With DFT (r2SCAN), we obtain for orthorhombic Fe-Ru-Co-Ni compound FeRu3Co2Ni2 (Fmm2, no. 42) (remark: doubtful) a cell volume V of 387.5 Å³, a number of atoms in the cell of 32 and a volume per atom of 12.11 Å³.
Calculations on hexagonal cesium calcium telluride Cs6CaTe4 (P63mc, no. 186) with r²SCAN+rVV10 yield a unit cell volume (22 atoms) of 1119 Å³.
With PET-OMat-S (machine-learned potential), we obtain for orthorhombic vanadium nitride V4N (Cmmm, no. 65) a unit cell volume (Z = 2) of 119.3 Å³.
With r²SCAN+rVV10, we obtain for ScIn3S6 (R3) a conventional cell volume (hexagonal axes, Z = 3) of 654.6 Å³ and a volume per atom of 21.82 Å³.
With DFT (r2SCAN), we obtain for orthorhombic Ir-Zn compound Ir5Zn3 (Cmmm, no. 65) a unit cell volume of 224.9 Å³ and a number of atoms in the cell of 16.
Calculations on monoclinic Mo2AsS2 (P21/m, no. 11) with DFT (r2SCAN) yield a unit cell volume of 172.5 Å³, a number of atoms in the cell of 10 and a volume per atom of 17.25 Å³.
With DFT (PBE), we obtain for In2GaPAs2 (Imm2) a volume of the conventional unit cell (12 atoms) of 317.3 Å³ and a volume per atom of 26.44 Å³.
With rVV10, we obtain for orthorhombic lead tin sulfide PbSnS2 (Amm2, no. 38) a unit cell volume of 208.8 Å³ and a number of formula units Z of 2.
With DFT (r2SCAN), we obtain for BaPtAl (P4/nmm) a unit cell volume (6 atoms) of 174.8 Å³.
With DFT (PBEsol), we obtain for tetragonal La-In-Cd compound La2InCd (P4/mmm, no. 123) a volume of the conventional unit cell (Z = 1) of 116.8 Å³.
Calculations on rhombohedral CdPb3Se3Te (R3m, no. 160) with DFT (PBEsol) yield a volume of the conventional unit cell (hexagonal axes) of 669.2 Å³ and a number of formula units Z of 3.
With DFT (r2SCAN), we obtain for monoclinic Ti-Ag-Cu-Al compound TiAg2Cu3Al4 (Cm, no. 8) a volume of the unit cell (20 atoms) of 302.8 Å³ and a volume per atom of 15.14 Å³.